Calculated properties

With r2SCAN with HSE06 band edges, we obtain for Mg(Ga) in AlGa3N4 (space group P-43m) (in the growth that favours it most) (remark: further charges may be stable) a defect formation energy at the valence band maximum (q = 0) of 2.12 eV and a defect formation energy at the valence band maximum (q = -1) of 2.78 eV.
Calculations on V(Mg) in wurtz-stannite Cu2MgSe4Si (in the growth that favours it most) with r2SCAN with HSE06 band edges (remark: further charges may be stable) yield a defect formation energy at the valence band maximum (q = -2) of 2.53 eV.
Calculations on N on O's site in CaSc2O4 (space group Fd-3m) (in the growth that favours it most) with r2SCAN with HSE06 band edges (remark: further charges may be stable) yield a defect formation energy at the valence band maximum (q = +2) of -0.23 eV, a defect formation energy at the valence band maximum (q = +1) of 1.18 eV, a defect formation energy at the valence band maximum (q = 0) of 2.51 eV and a defect formation energy at the valence band maximum (q = -1) of 4.70 eV.
With r2SCAN with HSE06 band edges, we obtain for S(As) in As2Hf2IrRh (space group Pm) (site 1b at 0.12 0.5 0.88, in the growth that favours it most) a defect formation energy at the valence band maximum (q = +1) of 1.38 eV and a defect formation energy at the valence band maximum (q = 0) of 1.94 eV.
Calculations on S(i) in BiInS3 (space group P2_1/m) (in the growth that favours it most) with r2SCAN+rVV10 with HSE06 band edges (remark: further charges may be stable) yield a defect formation energy at the valence band maximum (q = +1) of 0.40 eV, a defect formation energy at the valence band maximum (q = 0) of 0.99 eV and a defect formation energy at the valence band maximum (q = -2) of 3.83 eV.
Calculations on F(O) in KO2Tl (space group R-3m) (in the growth that favours it most) with r2SCAN with HSE06 band edges (remark: further charges may be stable) yield a defect formation energy at the valence band maximum (q = +1) of -1.25 eV and a defect formation energy at the valence band maximum (q = 0) of 0.80 eV.
Calculations on Cr(Na) in AuNa2Sb (space group Cmcm) (in the growth that favours it most) with r2SCAN+rVV10 with HSE06 band edges yield a defect formation energy at the valence band maximum (q = +2) of 1.27 eV, a defect formation energy at the valence band maximum (q = +1) of 0.96 eV and a defect formation energy at the valence band maximum (q = 0) of 1.18 eV.
Calculations on V(W) in N4WZn3 (space group Pmn2_1) (in equilibrium with the phases into which the crystal would decompose) with r2SCAN with HSE06 band edges (remark: further charges may be stable) yield a defect formation energy at the valence band maximum (q = -2) of 12.85 eV, a defect formation energy at the valence band maximum (q = -3) of 16.63 eV, a defect formation energy at the valence band maximum (q = -4) of 20.45 eV, a defect formation energy at the valence band maximum (q = -5) of 24.32 eV and a defect formation energy at the valence band maximum (q = -6) of 28.44 eV.